| formula | space group | functional | remark | result |
|---|---|---|---|---|
| SbGaN$_{2}$ | P3m1, no. 156 | PBEsol | - | cell volume (Z = 1) 63.33 Å³ |
| CaMg$_{3}$Te$_{8}$ | R$\bar{3}$, no. 148 | r2SCAN | - | unit-cell volume (hexagonal axes) 1121 Å³; number of formula units Z 3 |
| CsCl-type CoFe | - | r2SCAN | - | volume of the unit cell (Z = 1) 22.89 Å³; volume per atom 11.44 Å³ |
| cesium telluride | P6$_{3}$/mmc, no. 194 | PBEsol | - | unit cell volume (6 atoms) 276.2 Å³; volume per atom 46.03 Å³ |
| Cs$_{2}$InCrI$_{5}$Cl | I4mm, no. 107 | HSE06 | not the ground state | cell volume V (Z = 2) 842.1 Å³ |
| Nb$_{4}$B$_{2}$SnS | P$\bar{6}$m2, no. 187 | LDA | - | unit cell volume (Z = 1) 117.5 Å³ |
| tricopper antimonide | P6$_{3}$/mmc, no. 194 | r2SCAN | - | unit cell volume 116.6 Å³; number of atoms in the cell 8 |
| ThGaH | Cmcm | r2SCAN+rVV10 | - | cell volume V 207.4 Å³; number of atoms in the cell 12; volume per atom 17.28 Å³ |
| CrCoIrPdPtZn$_{3}$ | P4/nmm, no. 129 | r2SCAN | - | cell volume V (Z = 4) 424.3 Å³ |
| La$_{7}$OsCl$_{12}$ | R$\bar{3}$, no. 148 | r2SCAN+rVV10 | - | conventional cell volume (hexagonal axes, 60 atoms) 1929 Å³ |
| CoAgAl2 | P4mm | PBEsol | - | unit cell volume (4 atoms) 56.46 Å³ |
| GeAs | P-4 | r2SCAN+D4 | - | unit cell volume 415.4 Å³; number of atoms in the cell 18 |
| Ga$_{6}$As$_{5}$Sb | P3m1, no. 156 | r2SCAN+D3(BJ) | - | unit cell volume 280.6 Å³; number of atoms in the cell 12; volume per atom 23.38 Å³ |
| NbIr | P4/mmm, no. 123 | r2SCAN | - | unit cell volume 31.68 Å³; number of formula units Z 1 |
| Gd$_{2}$OS$_{2}$ | P2$_{1}$/c, no. 14 | r2SCAN | - | conventional cell volume 400.0 Å³; number of formula units Z 4 |
| TiPt$_{5}$P | P4/mmm, no. 123 | PBEsol | - | unit cell volume 104.7 Å³; number of atoms in the cell 7 |